Calculated properties

| compound | symmetry | system | theory | remark | net magnetic moment μ [μB/atom] |
|---|---|---|---|---|---|
| C14 Laves phase ScTc2 | - | - | r2SCAN meta-GGA | - | 0.00 |
| Ba24NiSn7O40 | No. 82 | - | r2SCAN meta-GGA | the magnetic order is undecided | 0.06 |
| K3Tl(TeO3)2 | No. 147 | - | HSE06 hybrid DFT | - | 0.00 |
| K3PtO4 | No. 12 | - | r2SCAN meta-GGA | - | 0.00 |
| BaMnNiSbAs | No. 20 | - | r2SCAN meta-GGA | - | 0.61 |
| TaCo2Cu | No. 139 | - | r2SCAN meta-GGA | - | 0.00 |
| TiTe | No. 129 | - | r2SCAN+D4 | - | 0.00 |
| Nb2CrIr9 | No. 123 | - | r2SCAN meta-GGA | - | 0.13 |
| Ag12Au4Te7Se | No. 1 | - | r2SCAN meta-GGA | - | 0.00 |
| Fe5Pt3 | No. 139 | - | r2SCAN meta-GGA | - | 2.07 |
| LiMnPu2O8 | No. 65 | - | r2SCAN+U | - | 0.67 |
| FePdOTe | No. 129 | - | r2SCAN meta-GGA | - | 0.00 |
| K2AuBi | No. 63 | - | r2SCAN+rVV10 | - | 0.00 |
| EuCoGeN | No. 129 | - | r2SCAN meta-GGA | - | 0.00 |
| rutile VO2 | - | +2.25% shear strain between [110] and [001] | DFT (PBEsol) | - | 0.33 |
| Ag2MgSiS4 | No. 7 | - | HSE06 hybrid DFT | - | 0.00 |
| Li2CaF4 | No. 97 | - | r2SCAN+rVV10 | - | 0.00 |
| L10 NiCu | P4/mmm | - | r2SCAN meta-GGA | - | 0.18 |
| Sb2F5 | No. 3 | - | r2SCAN+rVV10 | - | 0.00 |
| Na2NpTi2S6 | No. 12 | - | r2SCAN meta-GGA | - | 0.45 |
| FeMn4 | No. 87 | at 12 GPa | DFT (PBEsol) | - | 0.00 |
| MgCo2IrC | No. 123 | - | r2SCAN meta-GGA | - | 0.00 |
| LaEuZr2O7 | No. 74 | - | r2SCAN meta-GGA | - | 0.55 |
| VFeB | No. 51 | - | r2SCAN meta-GGA | - | 0.00 |
| CoPd2 | No. 71 | (001) face, 16.2 Å film | r2SCAN meta-GGA | - | 0.94 |
| Ca3Ga3N5 | No. 2 | - | r2SCAN meta-GGA | - | 0.00 |
| Fe4Pt4Ni | No. 139 | at 8 GPa | HSE12 | - | 1.76 |
| Cu2Al2Te3Se | No. 5 | - | HSE06 hybrid DFT | - | 0.00 |
| Gd3BiO7 | No. 63 | - | r2SCAN meta-GGA | - | 0.00 |
| RbMn4O8 | No. 10 | - | r2SCAN meta-GGA | the magnetic order is undecided | 0.08 |
| TlCuMn2Cl8 | No. 147 | - | r2SCAN+U+rVV10 | - | 0.67 |
| A15 Ti3Ir | - | - | RPBE | - | 0.00 |